Simulation summary

Q: What does r2SCAN+rVV10 give for monoclinic K5V3F20 (C2/m, #12)?
A: The net magnetization is 0.00 μB/atom.

Task: estimate the r2SCAN with spin-orbit coupling result for orthorhombic LiCaBi (Pnma, #62).
Answer: conduction-band-edge spin splitting calculated with r²SCAN 0.000 meV, r2SCAN spin splitting at the valence band maximum 0.000 meV, coefficient of the k-linear term in the conduction-band-edge spin splitting calculated with r2SCAN 0.00 eV Å and linear spin-splitting coefficient at the valence band maximum (r2SCAN) 0.00 eV Å

Task: estimate the DFT (r2SCAN) result for orthorhombic FeAlO2(OH)2 (Fdd2, #43).
Answer: cell volume per atom 7.6 Å³/atom

Q: What does r2SCAN+D4 give for orthorhombic AuS2I (Pnnm, #58)?
A: The ρ is 5.85 g/cm^3 and the E_compound − E_competing phases is 97 meV per atom.

Q: What does DFT (LDA) give for monoclinic YTaS4 (P2/c, #13)?
A: The electron effective mass is 1.27 m₀.

Task: estimate the optB88-vdW result for vacancy-ordered double perovskite Cs2SnBr6.
Answer: ΔH_f -1.63 eV/atom

Task: estimate the DFT (r2SCAN) result for tetragonal MgHfBi (P4/nmm, #129).
Answer: cell volume per atom 23.9 Å³/atom

In the lab, unstrained CdTe (zincblende, F-43m) shows an electron mass of 0.1 m_e.
Q: What does DFT (LDA) give for CdTe (+1.5% biaxial strain in the (001) plane, other dimensions held)?
A: The electron effective mass is 0.04 m₀.

Task: estimate the PET-OMat-S+D3(BJ) (machine-learned potential) result for a two-dimensional structure of monoclinic Hf3S5Se (Cm, #8) (1 layer).
Answer: cleaving energy 0.40 J m-2

Task: estimate the hybrid DFT (HSE06) result for rhombohedral CaBi2Se2S2 (R-3m, #166).
Answer: calculated band-gap energy 1.61 eV

Task: estimate the DFT-PBE result for tetragonal Ta3WOs4B2 (P4/mbm, #127).
Answer: ρ 17.95 g/cm^3, E_compound − E_competing phases 83 meV per atom, atomisation energy per atom 8.22 eV/atom and DOS at E_F 0.30 per eV per atom

Q: What does DFT (r2SCAN) give for monoclinic Ba2Hg3O4I2 (C2/m, #12)?
A: The ρ is 7.08 g/cm^3 and the atomisation energy per atom is 3.16 eV/atom.

Task: estimate the PBEsol+DMFT at 600 K result for orthorhombic BeCoSiO4 (I2_12_12_1, #24) (double counting: following, kelvin: 600).
Answer: magnetic-ion share of the DMFT DOS at the gap edge where that share is smaller (0 if gapless or if a wide band sets the gap) 90 % and DMFT average long-lived local moment per Co atom 2.9 μB

Q: What does PET-MAD-S 1.6 (machine-learned potential) give for tetragonal NbIn (I4_1/amd, #141)?
A: The cell volume per atom is 19.7 Å³/atom.

Task: estimate the r2SCAN+rVV10 result for monoclinic LiAs4O6Br (C2/m, #12).
Answer: calculated band-gap energy 3.54 eV

Q: What does PBE0 give for tetragonal Sr3Sm2Zr4F28 (I-42m, #121) (remark: 4f levels left out)?
A: The calculated lowest direct bandgap is 9.26 eV.